Computed values

When Cu3MgV4O14 [No. 1] is calculated with r²SCAN, the elastic constant C11 is 102 GPa, the elastic constant C12 is 62.5 GPa, the elastic constant C13 is 68.3 GPa, the elastic constant C22 is 103 GPa, the elastic constant C23 is 72.0 GPa and the elastic constant C33 is 162 GPa. We ran r²SCAN+rVV10 on IrGe4(0001) deposited on rhombohedral MoS2(0001) and found that its shortest nearest-neighbor distance across the interface is 2.40 Å. We ran r²SCAN+rVV10 on C3H8N10O [P-1] and found that its distance to the convex hull is 272 meV per atom, its cohesion energy is 4.26 eV per atom and its crystallographic density Dx is 1.73 g/cc. We ran r²SCAN + spin-orbit coupling on Fe3Ga2 [No. 166] and found that its spin magnetisation is 1.12 T.